Simulation summary

- ilmenite-type magnesium metagermanate in R-3: r2SCAN modulus of rigidity 108 GPa, modulus of elasticity 271 GPa
- InO3Si in P-31m, at 300 kelvin: r2SCAN median phonon mean free path for heat conduction 300 nm, median velocity of the phonons responsible for heat conduction 3.7 km/s, κ-weighted median phonon relaxation time 59 ps
- Pd2Y in Cmcm: r2SCAN density of states at the Fermi level 0.37 per eV per atom
- CoK6Se4 in P63mc: r2SCAN+rVV10 ferroelectric switching barrier (upper bound) 70.5 meV/atom, upper limit on the depth of the polar energy well 70.5 meV/atom, energy of the nonpolar reference structure relative to the polar phase 70.5 meV/atom
- Ge3O8Zn2 in P4332: r2SCAN ratio of bulk modulus to shear modulus 2.46, longitudinal sound velocity 6.63 km/s, shear wave velocity 3.40 km/s, mean sound speed 3.81 km/s, θD 516 K, minimum lattice thermal conductivity 1.5 W/mK
- Sr3(BO3)P in P63/mmc: r2SCAN bulk modulus 61 GPa
- MnN in P63/mmc: r2SCAN formation enthalpy -0.46 eV/atom
- Ca2PtSn3 in Fmmm: r2SCAN PDOS(EF) of calcium 3d orbitals per eV per atom of Ca 0.28, PDOS(EF) of platinum 5d orbitals per eV per atom of Pt 0.21, PDOS(EF) of tin 5s orbitals per eV per atom of Sn 0.007, PDOS(EF) of tin 5p orbitals per eV per atom of Sn 0.40